First-principles data

Q: What does r2SCAN shifted to the HSE06 gap give for HfSn(PO4)2 [C2/m]?
A: The threshold energy for direct absorption of 1 per micrometer is 5.17 eV, the theoretical E_onset − Eg is 0.05 eV, the threshold energy for direct absorption of 10 per micrometer is 5.30 eV, the linear absorption coefficient (direct transitions, 589 nm) is 0.00 per μm and the η_max of an ideal 0.5 μm thick solar cell (direct transitions only) is 0.0 %.